First-principles data

According to r2SCAN+rVV10, PrHBr2 (space group R3m, #160) has a ΔEf of -1.76 eV per atom.
According to PET-OMat-S (machine-learned potential), CrIr2Te4 (space group C2/m) has a mean atomic volume of 23.8 Å3/atom.
According to r2SCAN, Ti8C4N (space group R-3m, #166) has a rigidity modulus of 120 GPa, a Young's modulus (Y) of 296 GPa, a negative ratio of transverse to axial strain of 0.23, a crystallographic density Dx of 4.68 g/cm3, a B of 183 GPa and a universal elastic anisotropy index of 0.32.
According to r2SCAN, the (1 1 0) face of Sr2HgGe (space group Fm-3m, #225) (slab thickness = 8.2 Å) has a mean nearest-neighbour distance of 3.327 Å, a film thickness (nucleus to nucleus) of 5.522 Å and a shortest interatomic distance d_min of 3.299 Å.